DFT results

| formula | symmetry | system | functional | remark | surface energy σ [J m-2] |
|---|---|---|---|---|---|
| B10O9N4(0001) surface | P-6 | - | DFT (r2SCAN) | - | 0.0 |
| Ga2In2IrCa(100) surface | Pmma | top layer half a layer of Ga, then In | DFT (r2SCAN) | - | 1.3 |
| Ga2SbAs | I-42d | (211) surface | DFT (r2SCAN) | - | 0.7 |
| In6BeAs4Se4(331) surface | F-43m | - | r²SCAN+rVV10 | may be polar | 0.8 |
| HgRh4Y3(10-11) surface | R-3m | - | DFT (r2SCAN) | - | 1.5 |
| CrN2 | P63/mmc | (11-23) surface, no spin | DFT (r2SCAN) | - | 2.9 |
| Ga3RhCa(100) surface | I4mm | 8.4 Å thick | r²SCAN+rVV10 | - | 1.2 |
| BiAl2S4 | P4/nnc | (100) surface | r²SCAN+rVV10 | - | 0.4 |
| orthorhombic CaTiO3 | Pnma | (121) surface | r²SCAN+U+rVV10 | - | 1.4 |
| RuW4Ta5(110) surface | P4/mmm | 4.5 Å thick | DFT (r2SCAN) | - | 3.1 |
| RuTeSe(100) surface | P2_13 | - | DFT (r2SCAN) | - | 0.9 |
| BiOsSe(100) surface | P2_1/c | 12.0 Å thick | DFT (PBEsol) | - | 1.1 |
| rhombohedral Bi2Te3 | R-3m | (0001) surface | DFT (r2SCAN) | - | 0.0 |
| Sr3GeN3(0001) surface | R-3 | top layer 3 Sr, then Ge | DFT (r2SCAN) | - | 0.7 |
| BaPb9W10O40 | I-4 | (103) surface | DFT (r2SCAN) | - | 0.5 |
| InSmS3(01-12) surface | R3c | - | r²SCAN+rVV10 | - | 0.6 |